Simulation summary

According to r²SCAN+rVV10, LaSnBr5 (lanthanum tin bromide) (space group P21/m) has an electrons per atom (filled shells, Br 4p) of 5.3 and a band centre from the valence band top (filled shells, Br 4p) of -1.83 eV. According to r²SCAN, FrTl(SO4)2 (space group R-3) has an electrons per atom (filled shells, Tl 6s) of 0.7, a band centre from the valence band top (filled shells, Tl 6s) of -6.43 eV, an electrons per atom (filled shells, Tl 6p) of 0.7, a band centre from the valence band top (filled shells, Tl 6p) of -5.39 eV, an electrons per atom (filled shells, S 3p) of 1.2 and a band centre from the valence band top (filled shells, S 3p) of -5.75 eV. According to r²SCAN+U, TlGa2NpBr6 (space group P21/c) has an electrons per atom (filled shells, Tl 6s) of 2.0, a band centre from the valence band top (filled shells, Tl 6s) of -4.24 eV, an electrons per atom (filled shells, Tl 6p) of 0.8, an electrons per atom (filled shells, Ga 4s) of 1.9, a band centre from the valence band top (filled shells, Ga 4s) of -3.38 eV and an electrons per atom (filled shells, Ga 4p) of 0.9. At the r²SCAN level, K3Cu8Se6 (potassium copper selenide) (space group C2/m) shows an electrons per atom (filled shells, K 3p) of 6.0, a band centre from the Fermi level (filled shells, K 3p) of -14.66 eV, an electrons per atom (filled shells, Cu 3d) of 9.8, a band centre from the Fermi level (filled shells, Cu 3d) of -2.42 eV, an electrons per atom (filled shells, Se 4p) of 5.0 and a band centre from the Fermi level (filled shells, Se 4p) of -3.54 eV. According to r²SCAN, intermetallic Fe2Pd3Ag (space group P4/mmm) has an electrons per atom (filled shells, Fe 3d) of 6.5, a band centre from the Fermi level (filled shells, Fe 3d) of -3.40 eV, an electrons per atom (filled shells, Pd 4d) of 9.4, a band centre from the Fermi level (filled shells, Pd 4d) of -3.12 eV, an electrons per atom (filled shells, Ag 4d) of 9.8 and a band centre from the Fermi level (filled shells, Ag 4d) of -4.52 eV. According to r²SCAN, intermetallic Ag2GaSn (space group P4/mmm) has an electrons per atom (filled shells, Sn 5s) of 1.5, a band centre from the Fermi level (filled shells, Sn 5s) of -7.21 eV, an electrons per atom (filled shells, Sn 5p) of 2.8 and a band centre from the Fermi level (filled shells, Sn 5p) of -3.73 eV. According to r²SCAN, Cu2HgO4 (copper mercury oxide) (space group I41/amd) has an electrons per atom (filled shells, Cu 3d) of 9.0, a band centre from the valence band top (filled shells, Cu 3d) of -2.97 eV, an electrons per atom (filled shells, Hg 5d) of 9.8, a band centre from the valence band top (filled shells, Hg 5d) of -5.27 eV, an electrons per atom (filled shells, O 2p) of 5.0 and a band centre from the valence band top (filled shells, O 2p) of -3.22 eV. According to r²SCAN, Ti5Si2Bi (space group I4/mcm) has an electrons per atom (filled shells, Bi 6p) of 3.7 and a band centre from the Fermi level (filled shells, Bi 6p) of -3.51 eV. At the r²SCAN level, PrNiGe3 (praseodymium nickel germanide) (space group Cmmm) shows an electrons per atom (filled shells, Ge 4p) of 2.7 and a band centre from the Fermi level (filled shells, Ge 4p) of -3.35 eV. According to r²SCAN, LaMgPH2 (space group P4mm) has an electrons per atom (filled shells, La 5d) of 2.0, an electrons per atom (filled shells, La 4f) of 0.2, a band centre from the valence band top (filled shells, La 4f) of -1.35 eV, an electrons per atom (filled shells, P 3p) of 4.2, a band centre from the valence band top (filled shells, P 3p) of -1.36 eV and an electrons per atom (filled shells, H 1s) of 1.4. At the r²SCAN level, intermetallic Ru2Sn3 (space group Pcca) shows an electrons per atom (filled shells, Ru 4d) of 7.6, a band centre from the Fermi level (filled shells, Ru 4d) of -2.52 eV, an electrons per atom (filled shells, Sn 5s) of 1.4, a band centre from the Fermi level (filled shells, Sn 5s) of -7.86 eV, an electrons per atom (filled shells, Sn 5p) of 2.4 and a band centre from the Fermi level (filled shells, Sn 5p) of -3.86 eV. At the r²SCAN level, Sr2Pd3Sb2As (space group Immm) shows an electrons per atom (filled shells, Pd 4d) of 9.5, a band centre from the Fermi level (filled shells, Pd 4d) of -3.04 eV, an electrons per atom (filled shells, Sb 5s) of 1.6, a band centre from the Fermi level (filled shells, Sb 5s) of -9.80 eV, an electrons per atom (filled shells, Sb 5p) of 3.7 and a band centre from the Fermi level (filled shells, Sb 5p) of -3.36 eV. At the r²SCAN level, ScNi2RuC (scandium nickel ruthenium carbide) (space group P4/mmm) shows an electrons per atom (filled shells, C 2p) of 3.4 and a band centre from the Fermi level (filled shells, C 2p) of -5.97 eV. At the r²SCAN level, intermetallic Ti4Ru5In (space group P4/mmm) shows an electrons per atom (filled shells, In 5p) of 2.2 and a band centre from the Fermi level (filled shells, In 5p) of -3.64 eV. At the r²SCAN level, K3NbO(AsO4)2 (space group Pnma) shows an electrons per atom (filled shells, K 3p) of 6.0, a band centre from the valence band top (filled shells, K 3p) of -11.03 eV, an electrons per atom (filled shells, Nb 4d) of 2.6, a band centre from the valence band top (filled shells, Nb 4d) of -3.48 eV, an electrons per atom (filled shells, As 4s) of 0.5 and a band centre from the valence band top (filled shells, As 4s) of -8.06 eV. According to r²SCAN, intermetallic Mg2PdAu (space group P4/mmm) has an electrons per atom (filled shells, Pd 4d) of 9.7, a band centre from the Fermi level (filled shells, Pd 4d) of -3.11 eV, an electrons per atom (filled shells, Au 5d) of 9.8 and a band centre from the Fermi level (filled shells, Au 5d) of -5.14 eV. At the r²SCAN level, YCu2Zn2 (space group I4/mmm) shows an electrons per atom (filled shells, Y 4d) of 2.4, a band centre from the Fermi level (filled shells, Y 4d) of -2.24 eV, an electrons per atom (filled shells, Cu 3d) of 9.8, a band centre from the Fermi level (filled shells, Cu 3d) of -3.30 eV, an electrons per atom (filled shells, Zn 3d) of 10 and a band centre from the Fermi level (filled shells, Zn 3d) of -7.42 eV. At the r²SCAN level, Sr3Au4Si2 (space group C2/m) shows an electrons per atom (filled shells, Au 5d) of 9.7, a band centre from the Fermi level (filled shells, Au 5d) of -4.81 eV, an electrons per atom (filled shells, Si 3p) of 3.6 and a band centre from the Fermi level (filled shells, Si 3p) of -2.41 eV. According to r²SCAN, intermetallic La2In3Sn3 (space group Pmmm) has an electrons per atom (filled shells, La 5d) of 2.4, a band centre from the Fermi level (filled shells, La 5d) of -2.47 eV, an electrons per atom (filled shells, La 4f) of 0.2, a band centre from the Fermi level (filled shells, La 4f) of -1.12 eV, an electrons per atom (filled shells, In 5s) of 1.2 and a band centre from the Fermi level (filled shells, In 5s) of -5.07 eV. At the r²SCAN level, intermetallic Pt6ZnBi (space group P4/mmm) shows an electrons per atom (filled shells, Pt 5d) of 9.0, a band centre from the Fermi level (filled shells, Pt 5d) of -3.28 eV, an electrons per atom (filled shells, Zn 3d) of 10, a band centre from the Fermi level (filled shells, Zn 3d) of -7.17 eV, an electrons per atom (filled shells, Bi 6s) of 1.8 and a band centre from the Fermi level (filled shells, Bi 6s) of -11.30 eV. According to r²SCAN, Sr3CuZn2 (space group Pnma) has an electrons per atom (filled shells, Cu 3d) of 9.9, a band centre from the Fermi level (filled shells, Cu 3d) of -3.03 eV, an electrons per atom (filled shells, Zn 3d) of 10 and a band centre from the Fermi level (filled shells, Zn 3d) of -7.36 eV. At the r²SCAN level, Ni5Te (nickel telluride) (space group C2/m) shows an electrons per atom (filled shells, Ni 3d) of 8.9, a band centre from the Fermi level (filled shells, Ni 3d) of -1.87 eV, an electrons per atom (filled shells, Te 5s) of 1.7, a band centre from the Fermi level (filled shells, Te 5s) of -13.73 eV, an electrons per atom (filled shells, Te 5p) of 4.1 and a band centre from the Fermi level (filled shells, Te 5p) of -6.42 eV. According to r²SCAN, intermetallic La2MnNi9 (space group Cmmm) has an electrons per atom (filled shells, Ni 3d) of 8.8 and a band centre from the Fermi level (filled shells, Ni 3d) of -1.81 eV. According to r²SCAN+rVV10, C14H6Ag2N2NiO10 (space group P-1) has an electrons per atom (filled shells, Ag 4d) of 9.9, a band centre from the valence band top (filled shells, Ag 4d) of -1.92 eV, an electrons per atom (filled shells, Ni 3d) of 8.2, a band centre from the valence band top (filled shells, Ni 3d) of -1.76 eV, an electrons per atom (filled shells, C 2p) of 2.3 and a band centre from the valence band top (filled shells, C 2p) of -5.80 eV. At the r²SCAN+rVV10 level, La4SbP2O (space group Cmcm) shows an electrons per atom (filled shells, La 5d) of 1.8, a band centre from the Fermi level (filled shells, La 5d) of -3.01 eV, an electrons per atom (filled shells, La 4f) of 0.2, a band centre from the Fermi level (filled shells, La 4f) of -2.53 eV, an electrons per atom (filled shells, Sb 5s) of 1.5 and a band centre from the Fermi level (filled shells, Sb 5s) of -8.96 eV. At the r²SCAN level, Ba2ThO4 (space group Pbam) shows an electrons per atom (filled shells, O 2p) of 5.1 and a band centre from the valence band top (filled shells, O 2p) of -1.22 eV. At the r²SCAN+rVV10 level, C15H12N2O4 (space group P-1) shows an electrons per atom (filled shells, N 2p) of 2.8 and a band centre from the valence band top (filled shells, N 2p) of -6.28 eV. According to r²SCAN, intermetallic V2Ga (space group Cmcm) has an electrons per atom (filled shells, V 3d) of 4.0, a band centre from the Fermi level (filled shells, V 3d) of -1.53 eV, an electrons per atom (filled shells, Ga 4s) of 1.1, a band centre from the Fermi level (filled shells, Ga 4s) of -7.10 eV, an electrons per atom (filled shells, Ga 4p) of 2.5 and a band centre from the Fermi level (filled shells, Ga 4p) of -3.17 eV. According to r²SCAN, intermetallic Sc5Ag4Au (space group P4/mmm) has an electrons per atom (filled shells, Sc 3d) of 1.9, a band centre from the Fermi level (filled shells, Sc 3d) of -1.90 eV, an electrons per atom (filled shells, Ag 4d) of 9.7, a band centre from the Fermi level (filled shells, Ag 4d) of -5.35 eV, an electrons per atom (filled shells, Au 5d) of 9.6 and a band centre from the Fermi level (filled shells, Au 5d) of -5.26 eV. According to r²SCAN, CmAlH6 (space group R-3m) has an electrons per atom (filled shells, H 1s) of 1.1 and a band centre from the valence band top (filled shells, H 1s) of -3.13 eV. According to r²SCAN, intermetallic La5Ru3Ga2 (space group I213) has an electrons per atom (filled shells, Ga 4s) of 1.2, a band centre from the Fermi level (filled shells, Ga 4s) of -6.54 eV, an electrons per atom (filled shells, Ga 4p) of 2.0 and a band centre from the Fermi level (filled shells, Ga 4p) of -2.17 eV. At the r²SCAN level, intermetallic La12MgFe6 (space group Im-3) shows an electrons per atom (filled shells, La 5d) of 2.4, a band centre from the Fermi level (filled shells, La 5d) of -1.33 eV, an electrons per atom (filled shells, La 4f) of 0.1, a band centre from the Fermi level (filled shells, La 4f) of -1.04 eV, an electrons per atom (filled shells, Fe 3d) of 6.8 and a band centre from the Fermi level (filled shells, Fe 3d) of -2.19 eV.